Computed values

PBE+D3(BJ) predicts that a 2D form of GaCBr (two monolayers stacked with a 180° twist, bromine above gallium) has an interlayer binding energy of the bilayer of 0.287 J m⁻².

PBEsol gives β-MgPd₃ (Pm3̄m, No. 221) a bulk elastic modulus of 152 GPa.